DFT results

We ran PBEsol on pyrite-type PtP2 (#205) and found that its cell volume V is 184.6 Å³, its number of formula units Z is 4 and its volume per atom is 15.38 Å³.

When TaTi2Zr (#12) is calculated with r2SCAN, the conventional cell volume (8 atoms) is 151.0 Å³ and the volume per atom is 18.87 Å³.

We ran PBE on ordered YIn0.5Ga0.5AlN3 (#1) and found that its unit-cell volume is 166.0 Å³, its number of atoms in the cell is 12 and its volume per atom is 13.83 Å³.

We ran MACE-MPA-0 (machine-learned potential) on SrPI (I4mm) and found that its unit cell volume is 200.9 Å³ and its number of atoms in the cell is 6.

We ran PBE on Si2CO6 (#21) and found that its conventional cell volume is 212.8 Å³ and its number of atoms in the cell is 18.

We ran PBEsol on LaLiO2 (#166) and found that its unit cell volume (hexagonal axes) is 210.0 Å³ and its number of formula units Z is 3.

When In3Cu2Sr (#191) is calculated with r2SCAN, the cell volume V (18 atoms) is 394.0 Å³ and the volume per atom is 21.89 Å³.

We ran PBE on TiBaTe2H2 (#25) and found that its volume of the conventional unit cell is 121.6 Å³, its number of atoms in the cell is 6 and its volume per atom is 20.27 Å³.

When GaNa3P2 (#72) is calculated with r2SCAN+rVV10, the cell volume V (24 atoms) is 532.1 Å³ and the volume per atom is 22.17 Å³.

When Ir3Ce (#166) is calculated with r2SCAN, the unit cell volume (hexagonal axes) is 642.3 Å³, the number of atoms in the cell is 36 and the volume per atom is 17.84 Å³.

When CrW4Ti (#12) is calculated with r2SCAN, the unit cell volume is 182.0 Å³ and the number of formula units Z is 2.

When ordered Hf0.5Zr0.5TiAs (#107) is calculated with PBEsol, the unit cell volume (12 atoms) is 204.2 Å³ and the volume per atom is 17.01 Å³.

When ordered Mg0.5Cd0.5Se0.75Te0.25 (#8) is calculated with PBEsol, the unit cell volume is 363.9 Å³ and the number of atoms in the cell is 16.

We ran MS2 on InP (#187) and found that its unit cell volume is 42.44 Å³ and its number of atoms in the cell is 2.

When VAuF7 (#1) is calculated with r2SCAN+U, the conventional cell volume (Z = 1) is 135.0 Å³.

We ran PBEsol on RuNiSi2 (P4/mmm) and found that its unit cell volume (4 atoms) is 46.66 Å³ and its volume per atom is 11.66 Å³.